Computed values

* Ba1 K1 Ni4 P4(0 0 1) slab in P4/mmm, slab: large: r2SCAN r²SCAN ΔE_ads(C) 3.18 eV, r²SCAN ΔE_ads(O) -0.94 eV, r²SCAN adsorption energy difference ΔE_C* − ΔE_O* 4.12 eV